KNaO4S in P3m1, trigonal, (0001) surface plane | r2SCAN | γ_surf: 0.41 J/m²
PdPtTe3 in R-3m, rhombohedral | r2SCAN+rVV10 | 4d orbital population per Pd atom (occupied states): 9.2 | centroid of the occupied Pd 4d PDOS (E_F = 0): -3.28 eV | 5d orbital population per Pt atom (occupied states): 8.8 | centroid of the occupied Pt 5d PDOS (E_F = 0): -4.21 eV | 5s orbital population per Te atom (occupied states): 1.9 | centroid of the occupied Te 5s PDOS (E_F = 0): -11.82 eV
Rb2H(BH4) in Imm2 | r2SCAN | shortest B–H bond length: 1.22 angstrom | shortest Rb–H bond length: 2.81 angstrom
ordered Ba1.5Ca0.5Ge in Ibam, orthorhombic | r2SCAN | shear modulus μ: 12.9 GPa | Young's modulus: 32.2 GPa | Poisson's ratio ν: 0.25 | crystallographic density D_x: 4.36 g/cm3 | bulk modulus of elasticity: 20.3 GPa | universal anisotropy index (5G_V/G_R + K_V/K_R − 6): 0.79
GaLa2Pt9 in Cmmm, orthorhombic | r2SCAN | formation energy from the elements: -0.91 eV atom⁻¹
a-In0.55Sn0.45O1.725 | r2SCAN+rVV10 (remark: a learned potential made the glass) | dens.: 6.709 g/cm3 | Young's modulus: 116.640 GPa | mean cation coordination number: 5.789 | average bond distance: 2.120 angstrom | formation energy relative to the pure elements: -1.782 eV atom⁻¹
AlFe3Ni6 in P21/m, monoclinic | r2SCAN | V_zz at the Al nucleus: 0.54 ×10²¹ V/m² | EFG asymmetry parameter η at the Al site: 0.67 | magnitude of the Al quadrupole coupling constant: 1.90 MHz | highest Al NQR frequency: 0.531 MHz
C14H26CdN2O12 in P-1, holes | r2SCAN + spin-orbit coupling (remark: The holes are so heavy that they may hop rather than move in bands, which the calculation assumes) | thermopower at 300 K for a doping level of 1e+18 cm⁻³: 783 μV K⁻¹ | thermopower at 300 K for a doping level of 1e+19 cm⁻³: 584 μV K⁻¹ | thermopower at 300 K for a doping level of 1e+20 cm⁻³: 386 μV K⁻¹ | thermopower at 300 K for a doping level of 1e+21 cm⁻³: 188 μV K⁻¹
MgNiGe in Pnma, (301) surface, no spin | r2SCAN | γ_surf: 1.26 J/m²
Al9BaMn2 in P6/mmm, hexagonal | r2SCAN | V_zz at the Ba nucleus: -0.99 ×10²¹ V/m² | EFG asymmetry parameter η at the Ba site: 0.00 | magnitude of the Ba quadrupole coupling constant: 5.63 MHz | highest Ba NQR frequency: 2.81 MHz | V_zz at the Mn nucleus: 3.05 ×10²¹ V/m² | EFG asymmetry parameter η at the Mn site: 0.00
FeNa2O4Rh in P2/m, monoclinic | r2SCAN + spin-orbit coupling | magnetocrystalline anisotropy energy per unit volume: 0.33 MJ/m³ | magneto-crystalline anisotropy energy E_MCA: 0.18 meV per magnetic atom
Fm-3m BaO(100) on R-3m LaCuO2(01-12) | r2SCAN+rVV10 | W_sep: 0.828 J/m² | shortest interatomic distance across the interface: 2.59 angstrom | interfacial dipole shift: -1.44 eV